DFT results

Crystal	Symmetry	System	Theory	Remark	Result
BaMg2MnH8	P-3m1	-	HSE06	-	magnitude of the largest Mn magnetic moment within atomic spheres 0.79 μB
AgTa3S6 (silver tantalum sulfide)	P63/mcm	-	HSE06	-	calculated bandgap 0.00 eV
MoCo8 intermetallic	I4/mmm	-	PET-OMat-S (machine-learned potential)	-	atomic volume 11.2 Å3/atom
C9H7BrCuN3O2	P-1	(111) surface, ending in CNH2Br over CuC4N2H	r2SCAN+rVV10	-	mean tensile surface stress (τ11 + τ22)/2 0.2 N/m
Hf4RhCu intermetallic	P4/mmm	-	r2SCAN	-	spectral reflectance R(λ) at 450 nm 52 %; spectral reflectance R(λ) at 550 nm 53 %; spectral reflectance R(λ) at 633 nm 52 %; spectral reflectance R(λ) at 650 nm 51 %
BeLiVO4 (beryllium lithium vanadium oxide)	I-4	-	SevenNet-l3i5 (machine-learned potential)	-	GH 34.27 GPa; Young's modulus E in the Hill approximation 84.21 GPa; C11 88.93 GPa; C12 23.82 GPa; C13 38.11 GPa; C33 88.96 GPa
Ti4Co8Ga3Ge (titanium cobalt gallium germanide)	R-3m	-	r2SCAN	-	atomic volume 12.3 Å3/atom
Rh3Ni4 intermetallic	-	(001) thin film, thickness ≈ 12 Å, indexed as {100} in the underlying cubic cell, Co substituted for the outermost Rh	PBEsol+DMFT	-	maximum PM-phase persistent d-shell moment 1.781 μB; instantaneous d-shell moment (maximum over sites) 1.930 μB
KCrF4 (potassium chromium fluoride)	Cmcm	-	r2SCAN+U	-	hole mass along the b-axis 45 m₀
β-(In0.125Ga0.875)2O3/β-(Al0.125Ga0.875)2O3 heterostructure grown on β-(Al0.125Ga0.875)2O3(−201)	-	-	a dielectric-dependent hybrid+SOC	this method failed a lab check: barrier for holes	valence band offset ΔEv (positive if lower in β-(Al0.125Ga0.875)2O3) 0.160 eV
CoOs(NH3)6(SCN)6	P-1	-	r2SCAN+rVV10 shifted to the HSE06 gap	-	calculated optical absorption onset relative to Eg 0.17 eV; absorption threshold for vertical transitions at α = 10 μm⁻¹ 2.87 eV; α at 589 nm (direct transitions only) 0.00 per μm; ideal solar cell efficiency for a 0.5 μm thick absorber with direct absorption only 6.7 %
Pnnm CaCl2(010) on P-3m1 MgI2(0001)	-	-	r2SCAN+rVV10	-	separation work 0.12 J/m²; d_min (film–substrate) 3.63 Å; interface dipole potential 0.34 eV
CaRhPN	P4/nmm	-	r2SCAN	-	principal component of the electric field gradient at the phosphorus site -2.94 ×10²¹ V/m²; ηQ(P) 0.00; principal component of the electric field gradient at the nitrogen site 0.47 ×10²¹ V/m²; ηQ(N) 0.00; N quadrupolar coupling magnitude 0.231 MHz; highest N NQR frequency 0.173 MHz
FrK2Au3Bi2 intermetallic	R-3m	-	r2SCAN shifted to the HSE06 gap+SOC	-	refractive index extrapolated to infinite wavelength 3.37; high-frequency dielectric constant 11.4; n(589 nm) 4.03; long-wavelength Δn 0.022; birefringence at a wavelength of 589 nm 0.250; absorption threshold for vertical transitions at α = 1 μm⁻¹ 1.08 eV
ScGaO3 (scandium gallium oxide)	P63/mmc	p-type transport	r2SCAN+SOC	-	maximum power factor divided by relaxation time at 600 K 43 ×10¹⁰ W/(m K² s); maximum power factor divided by relaxation time at 900 K 67 ×10¹⁰ W/(m K² s)
Zn4BeS5 (zinc beryllium sulfide)	I-4m2	S-site F (F_S), 2c site (0, 0.5, 0.25), most favorable growth conditions for this defect	r2SCAN with HSE06 band edges	-	formation energy with the Fermi level at midgap 2.28 eV
Ca2GeO4	Pnma	p-type transport	HSE06+SOC	-	Seebeck coefficient at 900 K and a carrier concentration of 1e+18 cm⁻³ 835 μV K⁻¹; Seebeck coefficient at 900 K and a carrier concentration of 1e+19 cm⁻³ 636 μV K⁻¹; Seebeck coefficient at 900 K and a carrier concentration of 1e+20 cm⁻³ 438 μV K⁻¹; Seebeck coefficient at 900 K and a carrier concentration of 1e+21 cm⁻³ 242 μV K⁻¹
CuMnNbS4 (copper manganese niobium sulfide)	Imma	-	r2SCAN	-	Mn quadrupolar coupling magnitude 16.2 MHz; highest Mn NQR frequency 4.69 MHz; principal component of the electric field gradient at the niobium site -3.57 ×10²¹ V/m²; ηQ(Nb) 0.90; Nb quadrupolar coupling magnitude 27.6 MHz; highest Nb NQR frequency 4.29 MHz
BiAlO3 (bismuth aluminum oxide)	Pnma	(100) facet, d_slab = 5.4 Å	SevenNet-l3i5 (machine-learned potential)	-	surface energy 0.60 J/m²
Ho2Si2O7	Pnma	-	r2SCAN	-	Ho RMS displacement per axis at 0 K 0.030 Å; Si RMS displacement per axis at 0 K 0.040 Å; O RMS displacement per axis at 0 K 0.056 Å
Tl3Zn2NiF9	P-3m1	-	r2SCAN+U	-	Bader partial charge averaged over Tl sites 0.89 e; Bader partial charge averaged over Zn sites 1.52 e; Bader partial charge averaged over Ni sites 1.50 e; Bader partial charge averaged over F sites -0.80 e
Ho2Pd2In	P4/mbm	-	r2SCAN	-	Ho 5d partial density of states at the Fermi level per eV per Ho atom 0.59; Pd 4d partial density of states at the Fermi level per eV per Pd atom 0.12; In 5s partial density of states at the Fermi level per eV per In atom 0.036; In 5p partial density of states at the Fermi level per eV per In atom 0.58
CsCdP3O6	R3	-	HSE06@PBE	-	calculated lowest direct bandgap 4.634 eV
Ag2HgCl2F2	C2/m	-	r2SCAN shifted to the HSE06 gap	-	refractive index extrapolated to infinite wavelength 2.01; high-frequency dielectric constant 4.04; n(589 nm) 2.13; long-wavelength Δn 0.198; birefringence at a wavelength of 589 nm 0.282; absorption threshold for vertical transitions at α = 1 μm⁻¹ 2.53 eV
Cd3SSeTe	Cc	(010) facet, d_slab = 11.3 Å	HSE06	-	calculated bandgap 2.01 eV
Sc4FeAl3 intermetallic	Im-3m	-	r2SCAN	-	shear modulus G 55 GPa; Young modulus 134 GPa
Pt4Cu intermetallic	R-3m	-	r2SCAN	-	mean imaginary part of the interband dielectric function from 800 to 2500 nm 50
YSc2Ag intermetallic	P4mm	-	r2SCAN	-	⟨V_Bader⟩(Y) 22.9 Å^3; ⟨V_Bader⟩(Sc) 20.7 Å^3; ⟨V_Bader⟩(Ag) 31.0 Å^3
LiNbCl6 (lithium niobium chloride)	R-3	Nb-site Ti (Ti_Nb)	HSE06	The perfect crystal gains by a distortion that a defect or a carrier set off in another calculation, so it is probably unstable at 0 K, and these numbers are for the undistorted form	(+/−) level relative to the valence band maximum 1.09 eV; (+/−) level's depth below the conduction band minimum 2.04 eV
SmCoSb3	Pbcm	-	r2SCAN	-	principal component of the electric field gradient at the cobalt site 1.75 ×10²¹ V/m²; ηQ(Co) 0.69; Co quadrupolar coupling magnitude 17.8 MHz; highest Co NQR frequency 3.62 MHz
Ba2Au4CuGe3 (barium gold copper germanide)	P-4m2	-	r2SCAN	-	lattice parameter a 4.620 Å; unit cell dimension c 10.43 Å; ρ_calc 10.03 g/cm^3; average nearest-neighbor distance 2.800 Å
Ga2SSe2	I41md	Ga-site Ge (Ge_Ga), 1-in-12 replacement	HLE16	-	largest atomic spin magnetic moment 0.191 μB